DFT results

tetragonal V5CoSi2 (space group P-4m2) | MACE-MPA-0 (machine-learned potential) | cell volume 98.48 Å³ | number of formula units Z 1
trigonal CuPI5 (space group P3) | HSE06+D3 | cell volume 1491 Å³ | number of formula units Z 6
GaAlNSb (space group Cc) | DFT-r2SCAN | cell volume (16 atoms) 286.8 Å³ | volume per atom 17.93 Å³
hexagonal Sc3Ir3SnP2 (space group P-62m) | DFT-r2SCAN | cell volume (Z = 1) 147.7 Å³
triclinic HfTi3CN2 (space group P1) | MACE-MPA-0 (machine-learned potential) | cell volume 165.0 Å³ | number of formula units Z 2 | volume per atom 11.78 Å³
tetragonal LaAlGe (space group I4_1md) | DFT-r2SCAN | cell volume 282.9 Å³ | number of atoms in the cell 12
monoclinic ScGaAl2N4 (space group P2/m) | DFT-PBEsol | cell volume (8 atoms) 74.60 Å³
orthorhombic TaAg5Pt3 (space group Imm2) | PET-OMAD-S (machine-learned potential) | cell volume (18 atoms) 289.3 Å³
tetragonal LiNa3I4 (space group I-42m) | r2SCAN+rVV10 | cell volume 642.5 Å³ | number of formula units Z 2 | volume per atom 40.15 Å³
LuSi (space group Cmcm) | DFT-r2SCAN | cell volume 158.6 Å³ | number of formula units Z 4
orthorhombic AgAuGa2Se4 (space group Fmm2) | DFT-PBEsol | cell volume (Z = 4) 783.4 Å³
monoclinic Y4STe5 (space group C2/m) | DFT-r2SCAN | cell volume (20 atoms) 664.1 Å³ | volume per atom 33.21 Å³
rhombohedral KLiTlBi (space group R3m) | DFT-r2SCAN | cell volume (hexagonal axes) 403.7 Å³ | number of formula units Z 3
monoclinic Ag2PbTe3 (space group Cm) | DFT-PBEsol | cell volume 400.6 Å³ | number of formula units Z 2
rhombohedral MgCdPd3Si (space group R3m) | DFT-r2SCAN | cell volume (hexagonal axes) 291.0 Å³ | number of atoms in the cell 18
tetragonal CaRuNiGa2 (space group I-4m2) | DFT-PBEsol | cell volume 171.3 Å³ | number of formula units Z 2